With DFT-r2SCAN, we obtain for Ni5B3 (I4/mcm, no. 140) a formation enthalpy of -0.25 eV/atom.
With r2SCAN+rVV10, we obtain for Ca5Zn2Bi5 (C2/m) a formation enthalpy of -0.70 eV/atom.
With DFT-HSE06, we obtain for Cu2CdSiSe2Te2 (C2) a formation enthalpy of -0.41 eV/atom.
With DFT-HSE06, we obtain for Ba3IrO7 (P4/mbm) (remark: doubtful: it includes the strain energy of another functional's geometry) a formation enthalpy of -1.65 eV/atom.
Experimentally, SrMoO4 (I41/a) has a formation enthalpy of -1561.1 kJ/mol (298 K). Calculations on scheelite-type SrMoO4 (I41/a) with BEEF-vdW, with its ensemble's spread yield a formation enthalpy of -2.63 eV/atom.
Measurements on Co2As (phase not stated) find a formation enthalpy of -39.7 kJ/mol, or -0.137 eV/atom (298.15 K). With DFT-r2SCAN, we obtain for Co2As (dicobalt arsenide) (Fm-3m, no. 225) a formation enthalpy of 0.02 eV/atom.
Calculations on DyHfB4 (P6/mmm, no. 191) with DFT-r2SCAN yield a formation enthalpy of -0.89 eV/atom.
Calculations on CrAuAl2 (Pmn2_1, no. 31) (no spin) with DFT-r2SCAN yield a formation enthalpy of 0.01 eV/atom.
With DFT-r2SCAN, we obtain for SrCaPdSi3 (Fmmm) a formation enthalpy of -0.70 eV/atom.
With r2SCAN+rVV10, we obtain for BaSrAs4 (Pm) a formation enthalpy of -0.94 eV/atom.
Calculations on Sr2AgAu4Sb3 (P-4m2) with r2SCAN+rVV10 yield a formation enthalpy of -0.55 eV/atom.
With DFT-r2SCAN, we obtain for YbBiO4 (P2/c) a formation enthalpy of -2.02 eV/atom.